{"compound": "L10 FePt", "method": "MACE-MPA-0 (a learned potential that was trained on PBE), at its own relaxed structure and not DFT's", "cell volume (2 atoms) [Å³]": 28.16}
{"compound": "CoPt3", "space_group": "#12", "method": "DFT (r2SCAN)", "cell volume (Z = 2) [Å³]": 115.8}
{"compound": "K2FeO2F4", "space_group": "#12", "method": "MACE-MPA-0 (machine-learned potential)", "remark": "doubtful: it relaxed to a cell whose proportions differ from the given one's by over 8%", "cell volume (Z = 2) [Å³]": 276.8, "volume per atom [Å³]": 15.38}
{"compound": "ordered Sn0.375Si0.125Ge0.5", "space_group": "#156", "method": "GFN1-xTB (tight binding)", "cell volume (8 atoms) [Å³]": 216.2}
{"compound": "Rh3Co7Ru2", "space_group": "#150", "method": "SevenNet-0 (machine-learned potential)", "cell volume (12 atoms) [Å³]": 147.6, "volume per atom [Å³]": 12.30}
{"compound": "Nb2CrFeRu2", "space_group": "#12", "method": "PET-OMat-S (machine-learned potential)", "cell volume (12 atoms) [Å³]": 174.7}
{"compound": "MoRuRhCo", "space_group": "#25", "method": "DFT-PBEsol", "cell volume (Z = 2) [Å³]": 103.8}
{"compound": "La4GePTe2", "space_group": "#10", "method": "DFT-PBEsol", "cell volume [Å³]": 243.3, "number of formula units Z": 1}
{"compound": "Zn12SeSTe10", "space_group": "#1", "method": "MACE-MPA-0 (machine-learned potential)", "cell volume [Å³]": 681.5, "number of formula units Z": 1}
{"compound": "CdZnIn4O8", "space_group": "#160", "method": "DFT (r2SCAN)", "cell volume (hexagonal axes, 42 atoms) [Å³]": 557.0}
{"compound": "Au2Ag2SnSb", "space_group": "#160", "method": "hybrid DFT (HSE06)", "cell volume (hexagonal axes) [Å³]": 412.3, "number of atoms in the cell": 18}
{"compound": "FrCs2I3F6", "space_group": "#12", "method": "DFT (r2SCAN)", "cell volume (24 atoms) [Å³]": 664.3}
{"compound": "Ru3Si", "space_group": "P4/mmm", "method": "DFT (r2SCAN)", "cell volume [Å³]": 51.97, "number of atoms in the cell": 4}
{"compound": "In2Al2BAs2P3", "space_group": "#8", "method": "DFT-PBEsol", "cell volume [Å³]": 420.7, "number of formula units Z": 2}
{"compound": "MoRuCoSi3", "space_group": "#25", "method": "DFT-PBEsol", "cell volume (6 atoms) [Å³]": 86.56, "volume per atom [Å³]": 14.43}
{"compound": "HfFe2Ge", "space_group": "#225", "method": "SevenNet-0 (machine-learned potential)", "cell volume [Å³]": 215.8, "number of atoms in the cell": 16, "volume per atom [Å³]": 13.49}